Simulation summary

Q: What does r2SCAN give for TlCu4Te3(101) (space group #123)?
A: The E_surf is 0.20 J/m².

Q: What does r2SCAN+rVV10 give for CsSbS2(110) (space group #14) (terminated by Cs over S)?
A: The E_surf is 0.24 J/m².